Crystal; Space group; System; Theory; Remark; Barrier to splitting adsorbed H2 in r2SCAN [eV]; Barrier to splitting gaseous H2 in r2SCAN [eV]; Transition-state energy for splitting H2 in r2SCAN [eV]
orthorhombic BaMg5Cu2; Immm; (103) slab; r2SCAN; on (103), next to Ba and Cu; 0.24; 0.175; 0.18